First-principles data

According to r2SCAN+rVV10, SrPbIn2I6 in R3 has an energy above hull of 68 meV/atom, a cohesive energy of 2.85 eV/atom, a density of 4.69 g/cm³ and a formation energy with spin-orbit coupling of -0.904 eV/atom.
According to r²SCAN, CuPbAsO4 in P-1 has an energy above hull of 5 meV/atom, a cohesive energy of 4.22 eV/atom, a density of 6.34 g/cm³ and a formation energy with spin-orbit coupling of -1.184 eV/atom.
According to r²SCAN, CsK2InO3 in C2/m has an energy above hull of 25 meV/atom, a cohesive energy of 3.44 eV/atom and a density of 4.07 g/cm³.
According to r²SCAN, Na2SiN2 in Pbcn has an energy above hull of 0.0 meV/atom, a cohesive energy of 4.05 eV/atom and a density of 2.74 g/cm³.
According to r2SCAN+rVV10, C16H12Cl3NO3 in P-1 has an energy above hull of 353 meV/atom, a cohesive energy of 4.96 eV/atom and a density of 1.54 g/cm³.
According to r2SCAN+rVV10, C10H20O4 in P-1 has an energy above hull of 137 meV/atom, a cohesive energy of 4.33 eV/atom and a density of 1.31 g/cm³.
According to r²SCAN, UPa3Na3N8 in R-3m has an energy above hull of 60 meV/atom, a cohesive energy of 5.81 eV/atom, a density of 7.53 g/cm³ and a formation energy with spin-orbit coupling of -1.438 eV/atom.
At the r²SCAN level, AlHg2CuS4 in I-4 shows an energy above hull of 16 meV/atom, a cohesive energy of 3.12 eV/atom, a density of 5.90 g/cm³ and a formation energy with spin-orbit coupling of -0.596 eV/atom.
According to r2SCAN+U+rVV10, CuN2O6 in P-1 has an energy above hull of 8 meV/atom and a density of 3.31 g/cm³.
According to r²SCAN, Rb2MoAs2O9 in P-1 has an energy above hull of 0.0 meV/atom, a cohesive energy of 4.56 eV/atom and a density of 3.90 g/cm³.
According to r2SCAN+rVV10, PaInRbCl6 in P-31c has an energy above hull of 41 meV/atom, a cohesive energy of 4.03 eV/atom, a density of 3.48 g/cm³ and a formation energy with spin-orbit coupling of -2.001 eV/atom.
At the r²SCAN level, LaYO4 in Cm shows an energy above hull of 28 meV/atom, a cohesive energy of 6.39 eV/atom and a density of 5.71 g/cm³.
According to r2SCAN+rVV10, C18H13Br in P-1 has an energy above hull of 161 meV/atom, a cohesive energy of 5.31 eV/atom and a density of 1.57 g/cm³.
At the r2SCAN+rVV10 level, CuYbCeTe3 in Cmcm shows an energy above hull of 80 meV/atom, a cohesive energy of 4.35 eV/atom, a density of 7.20 g/cm³ and a formation energy with spin-orbit coupling of -1.289 eV/atom.
According to r2SCAN+rVV10, TlAg2ICl2 in P21/m has an energy above hull of 26 meV/atom, a cohesive energy of 2.83 eV/atom, a density of 6.14 g/cm³ and a formation energy with spin-orbit coupling of -0.663 eV/atom.
At the r²SCAN level, Hf2La3O4N3 in Imm2 shows an energy above hull of 80 meV/atom, a cohesive energy of 7.00 eV/atom, a density of 8.04 g/cm³ and a formation energy with spin-orbit coupling of -2.811 eV/atom.
According to r²SCAN, PuTlNa2F6 in R3 has an energy above hull of 77 meV/atom, a cohesive energy of 4.43 eV/atom, a density of 6.12 g/cm³ and a formation energy with spin-orbit coupling of -3.126 eV/atom.
At the r²SCAN level, V2Cu2O7 in C2/c shows an energy above hull of 54 meV/atom, a cohesive energy of 5.20 eV/atom and a density of 4.26 g/cm³. In experiments on it, the density is 3.869 g/cm³ (β (ziesite), calculated from X-ray cell).
According to r2SCAN+rVV10, Sr2PbS3 in Immm has an energy above hull of 9 meV/atom, a cohesive energy of 4.59 eV/atom, a density of 4.92 g/cm³ and a formation energy with spin-orbit coupling of -1.840 eV/atom.
According to r2SCAN+rVV10, Cs3Y3USe8 in R-3m has an energy above hull of 0.0 meV/atom, a cohesive energy of 4.81 eV/atom, a density of 5.00 g/cm³ and a formation energy with spin-orbit coupling of -1.947 eV/atom.
At the r2SCAN+rVV10 level, PbK2GeBr6 in R3 shows an energy above hull of 51 meV/atom, a cohesive energy of 3.05 eV/atom, a density of 4.03 g/cm³ and a formation energy with spin-orbit coupling of -1.228 eV/atom.
At the r²SCAN level, antipovite (Cu5O10P2) shows an energy above hull of 6 meV/atom, a cohesive energy of 4.66 eV/atom and a density of 4.63 g/cm³.
At the r²SCAN level, Ca4Sb6O19 in I23 shows an energy above hull of 73 meV/atom, a cohesive energy of 4.78 eV/atom, a density of 5.02 g/cm³ and a formation energy with spin-orbit coupling of -2.099 eV/atom.
According to r2SCAN+rVV10, NpPb3Na2S6 in C2/m has an energy above hull of 6 meV/atom, a cohesive energy of 4.10 eV/atom, a density of 6.20 g/cm³ and a formation energy with spin-orbit coupling of -1.121 eV/atom.